Calculated properties

Y6IrCu2 intermetallic (#71) was studied in r²SCAN, where its reflectivity at 450 nm equals 51 %, its reflectivity at 550 nm equals 57 %, its reflectivity at 633 nm equals 57 % and its reflectivity at 650 nm equals 57 %.
Within r2SCAN+rVV10, Ba2SnBiAs (P21/m) is found to have a reflectivity at 450 nm of 42 %, a reflectivity at 550 nm of 38 %, a reflectivity at 633 nm of 38 % and a reflectivity at 650 nm of 37 %.